Simulation summary

Calculations on a (116)-oriented surface of Ni7MnAs2 [I4/mmm, No. 139] (slab: large) with RPBE yield a hydrogen adsorption energy calculated with the RPBE functional of -0.60 eV, a nitrogen adsorption energy calculated with the RPBE functional of -0.05 eV and a ΔE_H* − ΔE_N* (RPBE) of -0.55 eV. Calculations on a (113)-oriented surface of Ni5GeSi [P4/mmm, No. 123] with RPBE yield a hydrogen adsorption energy calculated with the RPBE functional of -0.80 eV, an adsorption energy of OH calculated with the RPBE functional of -0.41 eV and an energy of adsorption of H minus that of OH using the Hammer–Hansen–Nørskov revised PBE (RPBE) functional of -0.39 eV. With RPBE, we obtain for the (100) surface of NiRhPb3 [Pnma] a hydrogen adsorption energy calculated with the RPBE functional of -0.07 eV. With RPBE, we obtain for Ga3Au6Sr2 [R-3c, No. 167] (remark: −0.07 eV on another face) a hydrogen adsorption energy calculated with the RPBE functional of 0.226 eV. Calculations on a (001)-oriented surface of Mn3O [P4/nmm, No. 129] with RPBE yield a hydrogen adsorption energy calculated with the RPBE functional of -0.23 eV, an adsorption energy of OH calculated with the RPBE functional of -0.87 eV and an energy of adsorption of H minus that of OH using the Hammer–Hansen–Nørskov revised PBE (RPBE) functional of 0.64 eV. With RPBE, we obtain for a (01-18)-oriented surface of Zn4MgY3 [R-3m, No. 166] a hydrogen adsorption energy calculated with the RPBE functional of -0.60 eV, an adsorption energy of OH calculated with the RPBE functional of -1.97 eV and an energy of adsorption of H minus that of OH using the Hammer–Hansen–Nørskov revised PBE (RPBE) functional of 1.37 eV.